Simulation summary

Within PBE, TiMn<sub>2</sub>CaO<sub>6</sub> (#146) is found to have a unit cell volume (hexagonal axes, 30 atoms) of 332.1 Å³.